Computed values

CaTi2S4 in P2/m by r2SCAN+rVV10 => mass density 3.14 g/cc, E_hull (compound itself excluded from the hull) 65 meV/atom, cohesive energy per atom 5.32 eV/atom, D(E_F) 0.39 per eV per atom
AuIrF7 in C2/c by DFT-PBE => mass density 4.31 g/cc, E_hull (compound itself excluded from the hull) 33 meV/atom, cohesive energy per atom 3.34 eV/atom, D(E_F) 0.62 per eV per atom
LuScFe6B4 in P6/mmm by DFT-r2SCAN => mass density 7.59 g/cc, cohesive energy per atom 5.38 eV/atom, D(E_F) 0.545 per eV per atom
CsKSn2As2 in Pm by DFT-r2SCAN => mass density 4.37 g/cc, E_hull (compound itself excluded from the hull) 64 meV/atom, cohesive energy per atom 2.73 eV/atom